Computed values

MgCdTe2 [R3m] by PET-OMat-S (machine-learned potential) => unit cell volume (hexagonal axes) 425.1 Å³, number of formula units Z 3
YAuNi [Imma] by r2SCAN+rVV10 => cell volume V 212.7 Å³, number of formula units Z 4
MnFe7 [I4/mmm] by r²SCAN => volume of the unit cell (Z = 2) 195.0 Å³
HfFe8Al4 [I4/mmm] by r²SCAN => conventional cell volume (Z = 2) 350.0 Å³
RuPdNiSi6 [P3m1] by r2SCAN+rVV10 => cell volume V 130.7 Å³, number of formula units Z 1
Cu3Rh2Pt [P3m1] by MS2 => unit cell volume 77.07 Å³, number of atoms in the cell 6
LaZnAl [Imma] by PET-OMAD-S (machine-learned potential) => unit-cell volume (12 atoms) 247.6 Å³
Ba4HgCdSn2 [R-3m] by SevenNet-0 (machine-learned potential) => unit cell volume (hexagonal axes, 24 atoms) 921.8 Å³
La3Co4Ge2Si2 [Immm] by r²SCAN => unit-cell volume (Z = 2) 416.9 Å³
HfW2AlN4 [P3m1] by GGA-PBEsol => unit-cell volume 95.43 Å³, number of atoms in the cell 8
sodium triborate [P21/c] by PET-OMATPES (a learned potential that was trained on r2SCAN), at its own relaxed structure and not DFT's => cell volume V 1188 Å³, number of atoms in the cell 108
Ba2Ga2O5 [Imma] by GGA-PBEsol => cell volume 513.1 Å³, number of formula units Z 4
YCu [Pm-3m] by GGA-PBE => cell volume V 42.20 Å³, number of formula units Z 1, volume per atom 21.10 Å³
Si2GeC [P-4m2] by GGA-PBEsol => unit-cell volume (Z = 1) 60.00 Å³
MgY2ScO [P4/mmm] by GGA-PBEsol => conventional cell volume 101.9 Å³, number of formula units Z 1
IrPd2NiGe2 [P-4m2] by r²SCAN => conventional cell volume 87.16 Å³, number of formula units Z 1
Na2MgH4 [I4/mmm] by r2SCAN+rVV10 => conventional cell volume 168.6 Å³, number of atoms in the cell 14
HfTiN2Br2 [Pmmn] by r2SCAN+D3 => volume of the unit cell 235.7 Å³, number of atoms in the cell 12
Hf3Ta2VN6 [P3m1] by r²SCAN (remark: doubtful) => unit cell volume 128.8 Å³, number of formula units Z 1
MoPd8 [I4/mmm] by MACE-MPA-0 (machine-learned potential) => volume of the unit cell 276.5 Å³, number of atoms in the cell 18
ScMoN2 [C2/m] by r²SCAN => unit cell volume (16 atoms) 167.7 Å³, volume per atom 10.48 Å³
Cs2KSbCl6 [Fm-3m] by r2SCAN+rVV10 => unit cell volume (Z = 4) 1368 Å³
YZnGaO4 [P1] by r²SCAN => unit cell volume 258.1 Å³, number of formula units Z 3, volume per atom 12.29 Å³
alpha-lithium alanate [P21/c] by r²SCAN => unit cell volume (24 atoms) 269.5 Å³, volume per atom 11.23 Å³